[TM] MoWFe4Pt6 (I4/mmm): density of states within about 0.4 eV of the Fermi level = 0.688 states/eV per atom, spin polarisation near the Fermi level = -23.22 %, largest spin moment on one atom = 3.036 μB
[HSE06] Hf4NO (P-1), neutral nitrogen vacancy, 36-atom host supercell: density of states within about 0.4 eV of the Fermi level = 0.329 states/eV per atom
[HISS] La3Au8Al3 (P-1), neutral lanthanum vacancy (8-fold site), 28-atom host supercell: density of states within about 0.4 eV of the Fermi level = 0.394 states/eV per atom
[r2SCAN] Mg4NbO5 (I4/m): density of states within about 0.4 eV of the Fermi level = 0.407 states/eV per atom
[PBEsol] HfZr2N3 (P-6m2), neutral zirconium antisite on the hafnium site, 48-atom host supercell: density of states within about 0.4 eV of the Fermi level = 0.246 states/eV per atom
[r2SCAN] Ca7In3O2 (Cmmm), pressurized to 0.5 GPa: density of states within about 0.4 eV of the Fermi level = 0.297 states/eV per atom
[r²SCAN+SOC] ZrTiNbSb (I4/mmm): density of states within about 0.4 eV of the Fermi level = 0.711 states/eV per atom, energy of mixing from Ti2NbSb and Zr2NbSb in the P4/mmm structure = 35.63 meV/atom
[HSE06] Hf4GeC2Bi (P-6m2), Si substituting for Ge, 1 in 4: density of states within about 0.4 eV of the Fermi level = 0.348 states/eV per atom
[HSEsol] Lu2Pt(010) surface (Pnma), thickness t = 4.6 Å: density of states within about 0.4 eV of the Fermi level = 0.441 states/eV per atom
[r2SCAN] Y4CSeS2 (P2/m), boron substitutional on sulfur (site 2 of 2), 1 out of 8: density of states within about 0.4 eV of the Fermi level = 0.248 states/eV per atom
[r2SCAN] Y4HfZr3Sb4 (C2/m): density of states within about 0.4 eV of the Fermi level = 0.897 states/eV per atom, highest zone-centre vibration of the computed cell = 220.2 cm⁻¹, energy of mixing from YZrSb and YHfSb in the I4/mmm structure = -0.146 meV/atom
[r²SCAN+D3(BJ)] ScZr4Se8 (R-3m): density of states within about 0.4 eV of the Fermi level = 0.408 states/eV per atom
[r²SCAN-L] Mg2PtGaO6 (R3): density of states within about 0.4 eV of the Fermi level = 0.468 states/eV per atom
[HSE06] Zr4Co7Ge6 (Im-3m), Ag substituting for Zr, 1 in 8: density of states within about 0.4 eV of the Fermi level = 0.225 states/eV per atom
[LDA] AlB5P5As (Pm): density of states within about 0.4 eV of the Fermi level = 0.094 states/eV per atom
[LDA] Y3Fe4Ga4 (I-42m): density of states within about 0.4 eV of the Fermi level = 0.997 states/eV per atom, spin polarisation near the Fermi level = -30.80 %, largest spin moment on one atom = 1.725 μB